DFT results

With r2SCAN + spin-orbit coupling, we obtain for electrons in BaZr2O5 in No. 12 a Seebeck coefficient S at T = 300 K and doping concentration 1e+18 cm⁻³ of -528 uV/K, a Seebeck coefficient S at T = 300 K and doping concentration 1e+19 cm⁻³ of -331 uV/K, a Seebeck coefficient S at T = 300 K and doping concentration 1e+20 cm⁻³ of -150 uV/K and a Seebeck coefficient S at T = 300 K and doping concentration 1e+21 cm⁻³ of -31 uV/K. With r2SCAN + spin-orbit coupling, we obtain for electrons in cubic thallium iodide (remark: The undoped crystal's own electrons and holes change the coefficient by 10 μV/K or more up to 10¹⁸ per cm³ at 900 K, and the second set's often at heavier doping and lower temperature too. Those values hang on the gap, and on giving electrons and holes the same relaxation time. r2SCAN usually makes a gap too narrow. HSE06 gives these bands a gap of 1.26 eV) a Seebeck coefficient S at T = 300 K and doping concentration 1e+18 cm⁻³ of -327 uV/K, a Seebeck coefficient S at T = 300 K and doping concentration 1e+19 cm⁻³ of -147 uV/K and a Seebeck coefficient S at T = 300 K and doping concentration 1e+20 cm⁻³ of -41 uV/K. With r2SCAN + spin-orbit coupling, we obtain for holes in double perovskite La2MgSnO6 a Seebeck coefficient S at T = 300 K and doping concentration 1e+18 cm⁻³ of 566 uV/K, a Seebeck coefficient S at T = 300 K and doping concentration 1e+19 cm⁻³ of 370 uV/K, a Seebeck coefficient S at T = 300 K and doping concentration 1e+20 cm⁻³ of 194 uV/K and a Seebeck coefficient S at T = 300 K and doping concentration 1e+21 cm⁻³ of 108 uV/K. Calculations on holes in MgGa4O7 in C2/c with HSE06 + spin-orbit coupling yield a Seebeck coefficient S at T = 300 K and doping concentration 1e+18 cm⁻³ of 617 uV/K, a Seebeck coefficient S at T = 300 K and doping concentration 1e+19 cm⁻³ of 420 uV/K, a Seebeck coefficient S at T = 300 K and doping concentration 1e+20 cm⁻³ of 233 uV/K and a Seebeck coefficient S at T = 300 K and doping concentration 1e+21 cm⁻³ of 94 uV/K. With r2SCAN + spin-orbit coupling, we obtain for holes in cesium guanidinate in No. 62 a Seebeck coefficient S at T = 300 K and doping concentration 1e+18 cm⁻³ of 656 uV/K, a Seebeck coefficient S at T = 300 K and doping concentration 1e+19 cm⁻³ of 458 uV/K, a Seebeck coefficient S at T = 300 K and doping concentration 1e+20 cm⁻³ of 263 uV/K and a Seebeck coefficient S at T = 300 K and doping concentration 1e+21 cm⁻³ of 95 uV/K. With r2SCAN + spin-orbit coupling, we obtain for electrons in Re2SbO6 in No. 15 (remark: The undoped crystal's own electrons and holes change the coefficient by 10 μV/K or more up to 10²¹ per cm³ at 300 K, up to 10²¹ at 600 K and up to 10²¹ at 900 K, and the second set's often at heavier doping and lower temperature too. Those values hang on the overlap, and on giving electrons and holes the same relaxation time. r2SCAN can close a real gap. HSE06 gives these bands no gap) a Seebeck coefficient S at T = 300 K and doping concentration 1e+18 cm⁻³ of -9 uV/K, a Seebeck coefficient S at T = 300 K and doping concentration 1e+19 cm⁻³ of -9 uV/K, a Seebeck coefficient S at T = 300 K and doping concentration 1e+20 cm⁻³ of -9 uV/K and a Seebeck coefficient S at T = 300 K and doping concentration 1e+21 cm⁻³ of -3 uV/K. With r2SCAN + spin-orbit coupling, we obtain for holes in Al2(PO4)(OH)3 in C2/m a Seebeck coefficient S at T = 300 K and doping concentration 1e+18 cm⁻³ of 713 uV/K, a Seebeck coefficient S at T = 300 K and doping concentration 1e+19 cm⁻³ of 515 uV/K, a Seebeck coefficient S at T = 300 K and doping concentration 1e+20 cm⁻³ of 318 uV/K and a Seebeck coefficient S at T = 300 K and doping concentration 1e+21 cm⁻³ of 130 uV/K. Calculations on electrons in monoclinic ScOF in P21/c with r2SCAN + spin-orbit coupling yield a Seebeck coefficient S at T = 300 K and doping concentration 1e+18 cm⁻³ of -685 uV/K, a Seebeck coefficient S at T = 300 K and doping concentration 1e+19 cm⁻³ of -487 uV/K, a Seebeck coefficient S at T = 300 K and doping concentration 1e+20 cm⁻³ of -298 uV/K and a Seebeck coefficient S at T = 300 K and doping concentration 1e+21 cm⁻³ of -154 uV/K. Calculations on holes in ZnSiAsP in No. 24 with HSE06 + spin-orbit coupling yield a Seebeck coefficient S at T = 300 K and doping concentration 1e+18 cm⁻³ of 450 uV/K, a Seebeck coefficient S at T = 300 K and doping concentration 1e+19 cm⁻³ of 268 uV/K, a Seebeck coefficient S at T = 300 K and doping concentration 1e+20 cm⁻³ of 130 uV/K and a Seebeck coefficient S at T = 300 K and doping concentration 1e+21 cm⁻³ of 50 uV/K. With HSE06 + spin-orbit coupling, we obtain for electrons in BiTeO4 in No. 9 a Seebeck coefficient S at T = 300 K and doping concentration 1e+18 cm⁻³ of -517 uV/K, a Seebeck coefficient S at T = 300 K and doping concentration 1e+19 cm⁻³ of -323 uV/K, a Seebeck coefficient S at T = 300 K and doping concentration 1e+20 cm⁻³ of -164 uV/K and a Seebeck coefficient S at T = 300 K and doping concentration 1e+21 cm⁻³ of -75 uV/K. With r2SCAN + spin-orbit coupling, we obtain for holes in β-silver cadmium iodide in No. 121 a Seebeck coefficient S at T = 300 K and doping concentration 1e+18 cm⁻³ of 510 uV/K, a Seebeck coefficient S at T = 300 K and doping concentration 1e+19 cm⁻³ of 319 uV/K, a Seebeck coefficient S at T = 300 K and doping concentration 1e+20 cm⁻³ of 160 uV/K and a Seebeck coefficient S at T = 300 K and doping concentration 1e+21 cm⁻³ of 49 uV/K. Calculations on electrons in chalcopyrite lithium aluminum telluride with r2SCAN + spin-orbit coupling yield a Seebeck coefficient S at T = 300 K and doping concentration 1e+18 cm⁻³ of -420 uV/K, a Seebeck coefficient S at T = 300 K and doping concentration 1e+19 cm⁻³ of -241 uV/K, a Seebeck coefficient S at T = 300 K and doping concentration 1e+20 cm⁻³ of -123 uV/K and a Seebeck coefficient S at T = 300 K and doping concentration 1e+21 cm⁻³ of -49 uV/K. With HSE, we obtain for electrons in samarium arsenate in No. 141 a Seebeck coefficient S at T = 300 K and doping concentration 1e+18 cm⁻³ of -392 uV/K, a Seebeck coefficient S at T = 300 K and doping concentration 1e+19 cm⁻³ of -202 uV/K and a Seebeck coefficient S at T = 300 K and doping concentration 1e+20 cm⁻³ of -63 uV/K. With HSE, we obtain for holes in KErS2 in No. 166 a Seebeck coefficient S at T = 300 K and doping concentration 1e+18 cm⁻³ of 558 uV/K, a Seebeck coefficient S at T = 300 K and doping concentration 1e+19 cm⁻³ of 361 uV/K, a Seebeck coefficient S at T = 300 K and doping concentration 1e+20 cm⁻³ of 178 uV/K and a Seebeck coefficient S at T = 300 K and doping concentration 1e+21 cm⁻³ of 42 uV/K. Calculations on electrons in La3WO6(BO3) in No. 173 with HSE06 + spin-orbit coupling yield a Seebeck coefficient S at T = 300 K and doping concentration 1e+18 cm⁻³ of -668 uV/K, a Seebeck coefficient S at T = 300 K and doping concentration 1e+19 cm⁻³ of -469 uV/K, a Seebeck coefficient S at T = 300 K and doping concentration 1e+20 cm⁻³ of -272 uV/K and a Seebeck coefficient S at T = 300 K and doping concentration 1e+21 cm⁻³ of -87 uV/K. Calculations on holes in Ba3Nb6Si4O26 in P-62m with HSE06 + spin-orbit coupling (remark: The holes are so heavy that they may hop rather than move in bands, which the calculation assumes) yield a Seebeck coefficient S at T = 300 K and doping concentration 1e+18 cm⁻³ of 786 uV/K, a Seebeck coefficient S at T = 300 K and doping concentration 1e+19 cm⁻³ of 588 uV/K, a Seebeck coefficient S at T = 300 K and doping concentration 1e+20 cm⁻³ of 389 uV/K and a Seebeck coefficient S at T = 300 K and doping concentration 1e+21 cm⁻³ of 188 uV/K. Calculations on electrons in ordered CuIn0.5Al0.5Se2 in No. 82 with HSE06 + spin-orbit coupling yield a Seebeck coefficient S at T = 300 K and doping concentration 1e+18 cm⁻³ of -243 uV/K, a Seebeck coefficient S at T = 300 K and doping concentration 1e+19 cm⁻³ of -89 uV/K and a Seebeck coefficient S at T = 300 K and doping concentration 1e+20 cm⁻³ of -24 uV/K. With r2SCAN + spin-orbit coupling, we obtain for holes in Be2Ge2AsP3 in C2 (remark: The undoped crystal's own electrons and holes change the coefficient by 10 μV/K or more up to 10¹⁸ per cm³ at 900 K, and the second set's often at heavier doping and lower temperature too. Those values hang on the gap, and on giving electrons and holes the same relaxation time. r2SCAN usually makes a gap too narrow. HSE06 gives these bands a gap of 1.44 eV) a Seebeck coefficient S at T = 300 K and doping concentration 1e+18 cm⁻³ of 436 uV/K, a Seebeck coefficient S at T = 300 K and doping concentration 1e+19 cm⁻³ of 255 uV/K, a Seebeck coefficient S at T = 300 K and doping concentration 1e+20 cm⁻³ of 120 uV/K and a Seebeck coefficient S at T = 300 K and doping concentration 1e+21 cm⁻³ of 39 uV/K. Calculations on electrons in CuGaCOCl4 in P-1 with HSE06 + spin-orbit coupling yield a Seebeck coefficient S at T = 300 K and doping concentration 1e+18 cm⁻³ of -602 uV/K, a Seebeck coefficient S at T = 300 K and doping concentration 1e+19 cm⁻³ of -405 uV/K, a Seebeck coefficient S at T = 300 K and doping concentration 1e+20 cm⁻³ of -218 uV/K and a Seebeck coefficient S at T = 300 K and doping concentration 1e+21 cm⁻³ of -72 uV/K. With r2SCAN + spin-orbit coupling, we obtain for electrons in YGaF6 in No. 225 a Seebeck coefficient S at T = 300 K and doping concentration 1e+18 cm⁻³ of -430 uV/K, a Seebeck coefficient S at T = 300 K and doping concentration 1e+19 cm⁻³ of -237 uV/K and a Seebeck coefficient S at T = 300 K and doping concentration 1e+20 cm⁻³ of -82 uV/K. Calculations on electrons in WO3 in Pbcm with HSE06 + spin-orbit coupling yield a Seebeck coefficient S at T = 300 K and doping concentration 1e+18 cm⁻³ of -449 uV/K, a Seebeck coefficient S at T = 300 K and doping concentration 1e+19 cm⁻³ of -262 uV/K, a Seebeck coefficient S at T = 300 K and doping concentration 1e+20 cm⁻³ of -126 uV/K and a Seebeck coefficient S at T = 300 K and doping concentration 1e+21 cm⁻³ of -33 uV/K. With r2SCAN + spin-orbit coupling, we obtain for holes in AgScSeS in No. 160 a Seebeck coefficient S at T = 300 K and doping concentration 1e+18 cm⁻³ of 398 uV/K, a Seebeck coefficient S at T = 300 K and doping concentration 1e+19 cm⁻³ of 210 uV/K, a Seebeck coefficient S at T = 300 K and doping concentration 1e+20 cm⁻³ of 83 uV/K and a Seebeck coefficient S at T = 300 K and doping concentration 1e+21 cm⁻³ of 49 uV/K. Calculations on holes in KBPO4F in No. 9 with r2SCAN + spin-orbit coupling (remark: The holes are so heavy that they may hop rather than move in bands, which the calculation assumes) yield a Seebeck coefficient S at T = 300 K and doping concentration 1e+18 cm⁻³ of 824 uV/K, a Seebeck coefficient S at T = 300 K and doping concentration 1e+19 cm⁻³ of 626 uV/K, a Seebeck coefficient S at T = 300 K and doping concentration 1e+20 cm⁻³ of 427 uV/K and a Seebeck coefficient S at T = 300 K and doping concentration 1e+21 cm⁻³ of 227 uV/K. With HSE06 + spin-orbit coupling, we obtain for holes in PtSnSe4 in P2/m a Seebeck coefficient S at T = 300 K and doping concentration 1e+18 cm⁻³ of 430 uV/K, a Seebeck coefficient S at T = 300 K and doping concentration 1e+19 cm⁻³ of 237 uV/K, a Seebeck coefficient S at T = 300 K and doping concentration 1e+20 cm⁻³ of 83 uV/K and a Seebeck coefficient S at T = 300 K and doping concentration 1e+21 cm⁻³ of 21 uV/K. With r2SCAN + spin-orbit coupling, we obtain for electrons in Mg2Ga2Se5 in P-3m1 (remark: The undoped crystal's own electrons and holes change the coefficient by 10 μV/K or more up to 10¹⁸ per cm³ at 900 K, and the second set's often at heavier doping and lower temperature too. Those values hang on the gap, and on giving electrons and holes the same relaxation time. r2SCAN usually makes a gap too narrow. HSE06 gives these bands a gap of 1.24 eV) a Seebeck coefficient S at T = 300 K and doping concentration 1e+18 cm⁻³ of -262 uV/K, a Seebeck coefficient S at T = 300 K and doping concentration 1e+19 cm⁻³ of -101 uV/K and a Seebeck coefficient S at T = 300 K and doping concentration 1e+20 cm⁻³ of -26 uV/K. With r2SCAN + spin-orbit coupling, we obtain for electrons in Cs4Mg3H10 in Cmce a Seebeck coefficient S at T = 300 K and doping concentration 1e+18 cm⁻³ of -486 uV/K, a Seebeck coefficient S at T = 300 K and doping concentration 1e+19 cm⁻³ of -291 uV/K and a Seebeck coefficient S at T = 300 K and doping concentration 1e+20 cm⁻³ of -122 uV/K. Calculations on holes in barium titanate in No. 11 with HSE06 + spin-orbit coupling yield a Seebeck coefficient S at T = 300 K and doping concentration 1e+18 cm⁻³ of 650 uV/K, a Seebeck coefficient S at T = 300 K and doping concentration 1e+19 cm⁻³ of 452 uV/K, a Seebeck coefficient S at T = 300 K and doping concentration 1e+20 cm⁻³ of 257 uV/K and a Seebeck coefficient S at T = 300 K and doping concentration 1e+21 cm⁻³ of 96 uV/K. Calculations on electrons in Zr2TiNi4Sb4 in No. 121 with HSE06 + spin-orbit coupling yield a Seebeck coefficient S at T = 300 K and doping concentration 1e+18 cm⁻³ of -522 uV/K, a Seebeck coefficient S at T = 300 K and doping concentration 1e+19 cm⁻³ of -328 uV/K, a Seebeck coefficient S at T = 300 K and doping concentration 1e+20 cm⁻³ of -155 uV/K and a Seebeck coefficient S at T = 300 K and doping concentration 1e+21 cm⁻³ of -52 uV/K. With r2SCAN + spin-orbit coupling, we obtain for holes in microcline KAlSi3O8 (remark: The holes are so heavy that they may hop rather than move in bands, which the calculation assumes) a Seebeck coefficient S at T = 300 K and doping concentration 1e+18 cm⁻³ of 726 uV/K, a Seebeck coefficient S at T = 300 K and doping concentration 1e+19 cm⁻³ of 528 uV/K, a Seebeck coefficient S at T = 300 K and doping concentration 1e+20 cm⁻³ of 329 uV/K and a Seebeck coefficient S at T = 300 K and doping concentration 1e+21 cm⁻³ of 129 uV/K. Calculations on electrons in marcasite-type ruthenium diantimonide in No. 58 with r2SCAN + spin-orbit coupling (remark: The undoped crystal's own electrons and holes change the coefficient by 10 μV/K or more up to 10¹⁹ per cm³ at 300 K, up to 10²⁰ at 600 K and up to 10²⁰ at 900 K, and the second set's often at heavier doping and lower temperature too. Those values, of which some even have their sign reversed, hang on the gap, and on giving electrons and holes the same relaxation time. HSE06 gives these bands a gap of 0.52 eV) yield a Seebeck coefficient S at T = 300 K and doping concentration 1e+18 cm⁻³ of -144 uV/K, a Seebeck coefficient S at T = 300 K and doping concentration 1e+19 cm⁻³ of -324 uV/K, a Seebeck coefficient S at T = 300 K and doping concentration 1e+20 cm⁻³ of -154 uV/K and a Seebeck coefficient S at T = 300 K and doping concentration 1e+21 cm⁻³ of -45 uV/K. Calculations on electrons in Ca3(BH4)3(BO3) in Cmc21 with r2SCAN + spin-orbit coupling yield a Seebeck coefficient S at T = 300 K and doping concentration 1e+18 cm⁻³ of -486 uV/K, a Seebeck coefficient S at T = 300 K and doping concentration 1e+19 cm⁻³ of -290 uV/K and a Seebeck coefficient S at T = 300 K and doping concentration 1e+20 cm⁻³ of -121 uV/K. Calculations on holes in gamma0-lithium magnesium orthosilicate with r2SCAN + spin-orbit coupling (remark: The holes are so heavy that they may hop rather than move in bands, which the calculation assumes) yield a Seebeck coefficient S at T = 300 K and doping concentration 1e+18 cm⁻³ of 758 uV/K, a Seebeck coefficient S at T = 300 K and doping concentration 1e+19 cm⁻³ of 559 uV/K, a Seebeck coefficient S at T = 300 K and doping concentration 1e+20 cm⁻³ of 361 uV/K and a Seebeck coefficient S at T = 300 K and doping concentration 1e+21 cm⁻³ of 166 uV/K.